Calculated properties

* Ge4SSe3 in #7, Sb at the Se position (site 2 of 3), 1 in 12: r2SCAN meta-GGA (remark: doubtful: it includes the strain energy of another functional's geometry) substitution energy 1.7 eV